First-principles data

DFT (r2SCAN) gives orthorhombic CrUSe3 in Pnma (evaluated at temperature T = 600 K) a frequency below which phonons contribute 50% of κL of 33 cm-1 and a frequency below which phonons contribute 90% of κL of 125 cm-1.
BEEF-vdW predicts that tetragonal Mg3Pt2Ag in P4/mmm has an E_form of -0.64 eV atom⁻¹.
DFT (r2SCAN) predicts that trigonal K2VS2F in P-3m1 has a calculated bandgap energy of 0.09 eV.
DFT (r2SCAN) predicts that monoclinic CaPt2Al3 in C2/m has a N(EF) including spin-orbit coupling of 0.34 per eV per atom and an atomization energy per atom with SOC of 4.84 eV atom⁻¹.
DFT (r2SCAN) predicts that tetragonal SrCa2YRh in P4/mmm has an imaginary dielectric function ε2 (interband only) at 0.5 eV of 36, an imaginary dielectric function ε2 (interband only) at 0.75 eV of 42, an imaginary dielectric function ε2 (interband only) at 1 eV of 27, an imaginary dielectric function ε2 (interband only) at 1.25 eV of 23, an imaginary dielectric function ε2 (interband only) at 1.5 eV of 15 and an imaginary dielectric function ε2 (interband only) at 2 eV of 11.
DFT (PBEsol) predicts that a (100) film of Ti2Pd2In (about 11 Å thick (on the ordered crystal's own axes), with Pt for the outermost Pd) (remark: doubtful: the cells may be in different spin or electronic states, so their differences needn't come from the stated change) has a net spin moment of 0.13 Bohr magnetons per atom.
DFT (r2SCAN) predicts that orthorhombic MgZn2CrN4 in Pmn21 (evaluated at temperature T = 600 K) has a cubic anharmonic force as a percentage of the harmonic force at classical thermal displacements of 22, a percent of heat-carrying phonon scattering due to four-phonon processes of 10 and a percent of lattice heat conduction due to interband phonon tunneling of 4.
DFT (r2SCAN) gives the GeO2/Si heterojunction (remark: a learned potential made the glass; this method failed its lab check) a mass density of the insulator of 3.559 g/cm3 and an ε∞ of the gate dielectric of 2.553.
hybrid DFT (HSE06) gives trigonal Ag2GeTeO6 in P-31c a calculated bandgap energy of 1.75 eV.
DFT-LDA gives orthorhombic YIrSi in Pnma a density of 9.98 g/cm3, a formation energy ΔEcp relative to the most competing phases of -36 meV per atom and a density of states at the Fermi energy of 0.39 per eV per atom.
r²SCAN+rVV10 gives hexagonal LaI2F in P63/mmc a shear modulus G of 14.0 GPa, an elastic modulus (E) of 35.6 GPa, a Poisson's ratio of 0.28, a density of 5.49 g/cm3, a bulk modulus −V(∂P/∂V) of 21.8 GPa and a universal anisotropy index A^U of 2.7.
r²SCAN+rVV10 predicts that monoclinic AgP2Se6 in C2/c (remark: without LO-TO splitting) has a highest phonon wavenumber at q = 0 (without LO–TO splitting) of 447 cm-1.